| formula | space group | case | functional | remark | result |
|---|---|---|---|---|---|
| VPd7 | I4/mmm | under uniaxial strain of +2% in the [110] direction | optB88-vdW | - | mean density of states in a window of roughly ±0.2 eV centred on EF 0.986 states/eV per atom |
| Sn | P63/mmc | - | r2SCAN meta-GGA | - | imaginary part of the interband dielectric function at 0.5 eV 104; imaginary part of the interband dielectric function at 0.75 eV 89; imaginary part of the interband dielectric function at 1 eV 83; imaginary part of the interband dielectric function at 1.25 eV 60; imaginary part of the interband dielectric function at 1.5 eV 36; imaginary part of the interband dielectric function at 2 eV 24 |
| La2MgWO6 | P-1 | - | r²SCAN+U shifted to the HSE06 gap | - | calculated absorption onset energy minus bandgap 0.25 eV; direct absorption onset at α = 10 μm⁻¹ 3.00 eV; direct absorption coefficient at 589 nm 0.027 per μm; ideal solar cell efficiency for a 0.5 μm thick absorber with direct absorption only 12.4 % |
| CePtSi | I41md | - | r2SCAN meta-GGA | - | formation energy from the elements -1.2 eV/atom |
| Zn2SnO4 | Pnma | - | HSE06 hybrid DFT | - | formation energy from the elements -1.4 eV/atom |
| ScRuSb | P-62m | - | r2SCAN meta-GGA | - | R(450 nm) 49 %; R(550 nm) 49 %; R(633 nm) 46 %; R(650 nm) 45 % |
| AgBi2NbO6 | P21/c | - | r2SCAN meta-GGA | - | C46 3.7 GPa |
| non-crystalline B0.28C0.35H0.37 (ρ = 2.288 g/cm³) | - | - | r²SCAN with HSE06's shift | a learned potential made the glass; this method failed a lab check: refractive index | refractive index at a wavelength of 633 nm 2.731 |
| Zr2ZnGe | P21/m | - | r2SCAN meta-GGA | - | 4d-projected local density of states at the Fermi level per eV per zirconium atom 0.99; 3d-projected local density of states at the Fermi level per eV per zinc atom 0.026; 4s-projected local density of states at the Fermi level per eV per germanium atom 0.010; 4p-projected local density of states at the Fermi level per eV per germanium atom 0.076 |
| C2H4Sb4 | Cc | under 3 GPa | PET-MAD-S 1.6+D3(BJ) (machine-learned potential) | - | softest optical mode frequency at q = 0 (negative if unstable) 54.36 cm^-1 |
| SbAsTe3 | C2/m | (001) surface, ending in As over Te, from the bulk band edges | HSE06 hybrid DFT | - | conduction band minimum below the vacuum level 4.2 eV |
| SrCrTeO6 | P-31c | - | r2SCAN meta-GGA | - | net magnetic moment μ 0.0 μ_B/atom |